DFT results

trigonal ZrCu2P2 (#164); DFT-r2SCAN; formation energy -0.8 eV per atom
tetragonal Ni2HfO4 (#88); DFT-r2SCAN; formation energy -2.2 eV per atom
orthorhombic boron oxide (#42); DFT-HSE06; formation energy -2.5 eV per atom [expt.: B2O3 (phase not stated): formation enthalpy = -1273 kJ/mol (298 K)]
Ba3SrAs2 (P-3m1); DFT-r2SCAN; formation energy -1.1 eV per atom
tetragonal Ag2InAu (#123); DFT-PBEsol; formation energy -0.1 eV per atom
orthorhombic CsNaS3 (#36); r2SCAN+rVV10; formation energy -0.9 eV per atom
cubic CeOs4P12 (#204); DFT-r2SCAN; formation energy -0.7 eV per atom
monoclinic Rb2CrVCl6 (#12); r2SCAN+U+rVV10; formation energy -1.8 eV per atom
monoclinic CsTlPbO4 (#10); r2SCAN+rVV10; formation energy -1.1 eV per atom
orthorhombic CsPrCdTe3 (#63); r2SCAN+rVV10; formation energy -1.3 eV per atom
KCu3Se2 (P-3m1); DFT-r2SCAN; formation energy -0.5 eV per atom
tetragonal HfTiGe2 (#123); PET-OMat-S (machine-learned potential); formation energy -0.5 eV per atom